Simulation summary

r2SCAN+U run on monoclinic Na₂Ca₃V₂F₁₂ (No. 8) finished: unit cell volume (Z = 2) = 521.4 Å³
DFT-r2SCAN run on galena (PbS) (No. 225) finished: unit cell volume = 212.5 Å³, number of atoms in the cell = 8, volume per atom = 26.56 Å³
AM05 run on triclinic KSnAlF₆ (No. 1) finished: unit cell volume = 133.2 Å³, number of atoms in the cell = 9
DFT-r2SCAN run on 1:2 ordered perovskite Ba₃CoTa₂O₉ finished: unit cell volume (15 atoms) = 205.2 Å³
DFT-PBE run on trigonal NiMnWO₆ (No. 163) finished: unit cell volume (18 atoms) = 187.2 Å³, volume per atom = 10.40 Å³
DFT-r2SCAN run on rhombohedral ZnIn₂GeO₆ (No. 146) finished: unit cell volume (hexagonal axes) = 336.0 Å³, number of atoms in the cell = 30, volume per atom = 11.20 Å³
DFT (LDA) run on tetragonal Sn₂Cd₂Se₃Te (No. 123) finished: unit cell volume = 198.9 Å³, number of formula units Z = 1
DFT-r2SCAN run on cubic CaTiO₃ (No. 221) finished: unit cell volume (Z = 1) = 57.35 Å³